DFT-PBEsol run on Na2ZnSiS4 (space group Pc) finished: largest e33 over all crystal orientations = 0.64 C/m², max. k_t² = 9.9 %, maximum thickness-shear electromechanical coupling coefficient k² = 20.1 %, max. clamped-film piezoelectric constant e31,f = 0.94 C/m², maximum piezoelectric energy-harvesting FOM (e31,f)²/(ε_0ε_r) = 10.4 GPa
DFT-PBEsol run on NaCoBeH6 (space group P3m1) finished: largest e33 over all crystal orientations = 0.54 C/m², hydrostatic piezoelectric charge coefficient = 12.9 pC/N, max. k_t² = 6.7 %, minimum principal strain per unit electric field along the polar axis = 2.8 pC/N, max. clamped-film piezoelectric constant e31,f = 0.66 C/m²